Calculations on LaRu4Sb12 [Im-3, No. 204] with r2SCAN yield a bare conduction-electron plasma energy Ep of 1.78 eV, a lowest plasmon energy of 16.20 eV, a total solar absorptance of an opaque surface of 51 %, a visible light transmission (VLT) through a 10 nm film of 17 % and a mean imaginary part of the interband dielectric function from 800 to 2500 nm of 8.4.
With r2SCAN, we obtain for CaRh2IrC [P4/mmm, No. 123] a mean atomic volume of 14.2 A^3/atom.
Calculations on SrPdSn3 [I4mm, No. 107] with PBEsol yield a bulk modulus of 66 GPa.
With r²SCAN+U, we obtain for Al2CrO5 [Cmcm] an average QTAIM charge of Al of 2.59 e, an average QTAIM charge of Cr of 2.09 e and an average QTAIM charge of O of -1.46 e.
With phonons at Γ and the response to a field (r²SCAN), we obtain for Ca3Zn3Sb4 [I-43d, No. 220] (temperature: 300, bands: hse06, carriers: electrons, doping: 19) an AMSET input static dielectric constant ε0 of 31.9 and an effective POP energy of 15 meV.
Calculations on electrons in PtSO4 [P42/m] with HSE06 + spin-orbit coupling (remark: The electrons are so heavy that they may hop rather than move in bands, which the calculation assumes) yield a S at carrier concentration 1e+18 cm⁻³ and T = 600 K of -824 μV K⁻¹, a S at carrier concentration 1e+19 cm⁻³ and T = 600 K of -626 μV K⁻¹, a S at carrier concentration 1e+20 cm⁻³ and T = 600 K of -427 μV K⁻¹ and a S at carrier concentration 1e+21 cm⁻³ and T = 600 K of -230 μV K⁻¹.
Calculations on Cs3Dy2TmSe6 [C2/m] with r²SCAN+rVV10 yield a Tm–Se nearest-neighbor distance of 2.85 Å, a Dy–Se nearest-neighbor distance of 2.88 Å and a Cs–Se nearest-neighbor distance of 3.55 Å.
With r2SCAN, we obtain for RbC2N7O6 (100) [P-1, No. 2] (terminated by half a layer of O, with O beneath) a calculated energy gap at the surface of 2.61 eV.
With r2SCAN, we obtain for SrCa7Mg5 [Imm2, No. 44] a Sr 4d PDOS at EF (states/eV/Sr atom) of 0.96 and a Ca 3d PDOS at EF (states/eV/Ca atom) of 0.77.
With HSE06, we obtain for CrFeSi2 [P2_1, No. 4] a calculated E_gap of 0.00 eV.
With r²SCAN+rVV10, we obtain for Ag3SbCl8 [C222, No. 21] a calculated E_gap of 0.51 eV.
Calculations on Ag2SiSe3 [P21/c] with r2SCAN yield a modulus of elasticity in shear of 14 GPa and a Young's modulus (Y) of 37 GPa.
With r²SCAN+rVV10, we obtain for Cs3AuCl2 [Immm] a modulus of elasticity in shear of 5.7 GPa, a Young's modulus (Y) of 15.2 GPa, a Poisson's coefficient ν of 0.32, a mass per unit volume of 4.32 g/cm3, a bulk modulus of 14.5 GPa and a universal anisotropy factor AU of 6.6.
With r2SCAN, we obtain for BaInGa2 [Pnma, No. 62] an unsigned quadrupole coupling constant (QCC) of In of 71.3 MHz and a highest In NQR frequency of 11.6 MHz.
Calculations on La2Ni2ZnGa3 [Cmmm, No. 65] with r2SCAN yield an average QTAIM atomic volume of La of 22.6 Å3, an average QTAIM atomic volume of Ni of 16.2 Å3, an average QTAIM atomic volume of Zn of 16.1 Å3 and an average QTAIM atomic volume of Ga of 21.2 Å3.
Calculations on YBi3S6 [P2_1/m, No. 11] with r²SCAN+rVV10 yield an a-axis lattice thermal conductivity at room temperature (r2SCAN, phonon BTE) of 1.09 W/mK, a lattice contribution to the thermal conductivity along b at room temperature (Boltzmann transport, r2SCAN meta-GGA) of 2.76 W/mK, a κph ∥ c (300 K, BTE, r2SCAN) of 0.90 W/mK, a phonon MFP at 50% of cumulative κL at room temperature from the Boltzmann transport equation with r2SCAN of 15.3 nm, a r2SCAN-BTE orientationally averaged lattice thermal conductivity at room temperature in the isotopically pure limit of 1.61 W/mK and a r2SCAN BTE 4ph share of heat-carrying phonon scattering at room temperature of 7.4 %.